First-principles data

Task: estimate the r2SCAN+rVV10 with HSE06 band edges result for a Cu antisite on the Ga site in orthorhombic CuGaLa2Se5 (Cmc2_1) (remark: further charges may be stable).
Answer: unpaired electrons (charge -1) 1 and unpaired electrons (charge -2) 0.00

Task: estimate the r2SCAN with HSE06 band edges result for Nb on Hf's site in RbHfF5 (Cmce).
Answer: unpaired electrons (charge +1) 0.00, unpaired electrons (charge 0) 1 and unpaired electrons (charge -1) 2

Q: What does r2SCAN with HSE06 band edges give for Y on the Sr site in monoclinic LaMgO6SrTa (Pc) (remark: further charges may be stable)?
A: The unpaired electrons (charge +1) is 0.00 and the unpaired electrons (charge 0) is 1.

Q: What does r2SCAN with HSE06 band edges give for C on O's site in Ba3SiO5 (I4/mcm) (site 16l at 0.13 0.63 0.34)?
A: The unpaired electrons (charge +3) is 1, the unpaired electrons (charge +1) is 1, the unpaired electrons (charge 0) is 2, the unpaired electrons (charge -1) is 1 and the unpaired electrons (charge -2) is 0.00.

Task: estimate the r2SCAN with HSE06 band edges result for F on O's site in 2H-CuAlO2 (P63/mmc).
Answer: unpaired electrons (charge +1) 0.00, unpaired electrons (charge 0) 1 and unpaired electrons (charge -1) 0.00

Task: estimate the r2SCAN with HSE06 band edges result for O on the F site in hexagonal Be3F9RbZn (P-6c2) (6k position, fractional coordinates 0.42, 0.28, 0.25).
Answer: unpaired electrons (charge +1) 0.00, unpaired electrons (charge 0) 1 and unpaired electrons (charge -1) 0.00

Task: estimate the r2SCAN+rVV10 with HSE06 band edges result for Ni on the As site in orthorhombic AsInS3 (Cmc2_1).
Answer: unpaired electrons (charge +1) 0.00, unpaired electrons (charge 0) 1, unpaired electrons (charge -1) 2 and unpaired electrons (charge -3) 2

Q: What does r2SCAN with HSE06 band edges give for N on the O site in y-O7Si2Y2 (Wyckoff position 2e at (0.99, 0.25, 0.34))?
A: The unpaired electrons (charge +1) is 2, the unpaired electrons (charge 0) is 1 and the unpaired electrons (charge -1) is 0.00.

Task: estimate the r2SCAN with HSE06 band edges result for a Ba vacancy defect in rhombohedral B6Ba2MgO12 (R-3).
Answer: unpaired electrons (charge -1) 1 and unpaired electrons (charge -2) 0.00

Task: estimate the r2SCAN with HSE06 band edges result for a vanadium antisite on the Te site in monoclinic O9Te2V2 (P2_1/c) (Wyckoff position 4e at (0.14, 0.02, 0.29)).
Answer: unpaired electrons (charge +1) 0.00 and unpaired electrons (charge 0) 1

Task: estimate the r2SCAN with HSE06 band edges result for Zr on La's site in H-type La2Si2O7 (P-1) (site 2i at 0.24 0.72 0.35) (remark: further charges may be stable).
Answer: unpaired electrons (charge +1) 0.00, unpaired electrons (charge 0) 1 and unpaired electrons (charge -2) 1

Q: What does r2SCAN with HSE06 band edges give for Cl on the O site in zircon-type O4ScV (remark: further charges may be stable)?
A: The unpaired electrons (charge +1) is 0.00 and the unpaired electrons (charge 0) is 1.

Task: estimate the r2SCAN with HSE06 band edges result for La on the Ba site in high-temperature BaGeO3.
Answer: unpaired electrons (charge +1) 0.00, unpaired electrons (charge 0) 1 and unpaired electrons (charge -1) 0.00

Q: What does r2SCAN+rVV10 with HSE06 band edges give for a Sn vacancy defect in monoclinic Li2Se3Sn (Cc)?
A: The unpaired electrons (charge +2) is 0.00, the unpaired electrons (charge +1) is 1, the unpaired electrons (charge 0) is 0.00 and the unpaired electrons (charge -2) is 0.00.

Q: What does r2SCAN with HSE06 band edges give for Li on the Mg site in cubic Mg6O8Zr (Fm-3m) (remark: further charges may be stable; The perfect crystal gains by a distortion that a defect or a carrier set off in another calculation, so it is probably unstable at 0 K, and these numbers are for the undistorted form)?
A: The unpaired electrons (charge 0) is 1 and the unpaired electrons (charge -1) is 0.00.

Task: estimate the r2SCAN with HSE06 band edges result for Si on the Al site in orthorhombic Al2CaF2O8Sr5 (Fmm2).
Answer: unpaired electrons (charge +1) 0.00, unpaired electrons (charge 0) 1 and unpaired electrons (charge -1) 0.00

Q: What does r2SCAN with HSE06 band edges give for F on the O site in double perovskite InNbO6Sr2 (P2_1/c) (Wyckoff position 4e at (0.26, 0.73, 0.46)) (remark: further charges may be stable)?
A: The unpaired electrons (charge +1) is 0.00 and the unpaired electrons (charge 0) is 1.

Task: estimate the r2SCAN+rVV10 with HSE06 band edges result for interstitial W in rhombohedral Sb2Te3 (R-3m) (remark: further charges may be stable).
Answer: unpaired electrons (charge +2) 2

Q: What does r2SCAN with HSE06 band edges give for La on the Sr site in trigonal GeO6SrTe (P312) (remark: further charges may be stable)?
A: The unpaired electrons (charge +1) is 0.00 and the unpaired electrons (charge 0) is 1.

Q: What does r2SCAN+rVV10 with HSE06 band edges give for F on the Se site in 3R-Se2W (3a position with (x, y, z) = (0, 0, 0.25))?
A: The unpaired electrons (charge +1) is 0.00, the unpaired electrons (charge 0) is 1 and the unpaired electrons (charge -1) is 0.00.

Task: estimate the r2SCAN with HSE06 band edges result for a Si antisite on the Be site in chalcopyrite As2BeSi (remark: further charges may be stable).
Answer: unpaired electrons (charge +2) 0.00, unpaired electrons (charge +1) 1 and unpaired electrons (charge 0) 0.00

Q: What does r2SCAN with HSE06 band edges give for N on the Se site in monoclinic S5Sc4Se (C2/m) (remark: further charges may be stable)?
A: The unpaired electrons (charge 0) is 1 and the unpaired electrons (charge -1) is 0.00.

Task: estimate the r2SCAN with HSE06 band edges result for an In vacancy defect in orthorhombic In2O5Ra2 (Ima2) (at (0.25, 0.56, 0.02) on the 4b Wyckoff position) (remark: further charges may be stable).
Answer: unpaired electrons (charge +2) 1, unpaired electrons (charge +1) 0.00, unpaired electrons (charge 0) 1, unpaired electrons (charge -1) 0.00 and unpaired electrons (charge -3) 0.00

Task: estimate the r2SCAN with HSE06 band edges result for S on O's site in beta-B2O3 (Cmc21) (site 4a at 0 0.25 0.93).
Answer: unpaired electrons (charge +1) 1, unpaired electrons (charge 0) 0.00, unpaired electrons (charge -2) 0.00, unpaired electrons (charge -3) 1 and unpaired electrons (charge -4) 0.00